DFT results

Calculations on AlInN2 (R-3m) with rev-vdW-DF2 yield a conventional cell volume (hexagonal axes) of 257.8 Å³ and a number of formula units Z of 6. With GGA-PBEsol, we obtain for Na3Li3Zn2NiO6 (No. 157) a cell volume of 161.3 Å³, a number of formula units Z of 1 and a volume per atom of 10.75 Å³. With GGA-PBE, we obtain for ZrRu3C (Pm-3m) a cell volume (Z = 1) of 68.94 Å³. Calculations on 4H-indium monoantimonide (No. 186) with HSE yield a unit-cell volume (8 atoms) of 280.5 Å³. Calculations on Sc3Pt2 (No. 127) with r2SCAN+rVV10 yield a conventional cell volume (10 atoms) of 194.4 Å³. Calculations on Zr5CN4 (No. 87) with MACE-MPA-0 (machine-learned potential) yield a volume of the conventional unit cell of 247.4 Å³, a number of formula units Z of 2 and a volume per atom of 12.37 Å³. Calculations on Yb2Pd3Ga9 (No. 15) with r²SCAN yield a conventional cell volume (Z = 4) of 944.2 Å³ and a volume per atom of 16.86 Å³. With r²SCAN, we obtain for KCu32Ag6 (No. 164) a conventional cell volume (Z = 1) of 553.8 Å³. Calculations on TaGeAs (No. 107) with r²SCAN yield a unit cell volume of 97.81 Å³ and a number of formula units Z of 2. With r²SCAN, we obtain for Cu9Al2In (No. 71) a cell volume V of 304.0 Å³ and a number of formula units Z of 2. Calculations on Mn2CoCu3Ni2 (No. 69) with PET-OMat-S (machine-learned potential) yield a volume of the conventional unit cell (32 atoms) of 376.7 Å³. With GGA-PBEsol, we obtain for WFeNi6 (No. 123) a conventional cell volume of 88.88 Å³ and a number of formula units Z of 1. Calculations on Gd3Ga5O12 (Ia-3d) with HSE06+D3 yield a unit cell volume of 1854 Å³ and a number of formula units Z of 8. Calculations on CaRuSn (No. 129) with HSE yield a conventional cell volume of 142.7 Å³ and a number of formula units Z of 2. Calculations on Ta3SnS6 (No. 193) with SevenNet-0 (machine-learned potential) yield a unit cell volume of 433.3 Å³, a number of formula units Z of 2 and a volume per atom of 21.66 Å³. Calculations on Cs2Ga6Ge3S14 (No. 164) with r2SCAN+rVV10 yield a unit-cell volume of 612.2 Å³ and a number of formula units Z of 1. With HSE, we obtain for LiSn3BiTe5 (No. 160) a unit cell volume (hexagonal axes, Z = 3) of 943.9 Å³ and a volume per atom of 31.46 Å³. Calculations on Co2Ni4Zn3 (No. 10) with r²SCAN yield a conventional cell volume of 204.5 Å³ and a number of atoms in the cell of 18. With vdW-DF, we obtain for AlBP2 (No. 35) a unit-cell volume (8 atoms) of 180.8 Å³. Calculations on MgZn2S3 (No. 9) with DFT-LDA yield a volume of the unit cell of 473.0 Å³ and a number of atoms in the cell of 24. With HSE, we obtain for HfIr2Ga (Fmmm) a cell volume (Z = 4) of 248.6 Å³. With r²SCAN, we obtain for NiPd2Te4 (No. 12) a unit-cell volume of 311.8 Å³ and a number of atoms in the cell of 14. Calculations on cubic barium zirconium oxide with TM yield a cell volume (Z = 1) of 74.44 Å³. Calculations on Mn2FeCoAs8 (No. 12) with MACE-MPA-0 (machine-learned potential) yield a unit cell volume of 376.3 Å³ and a number of formula units Z of 2.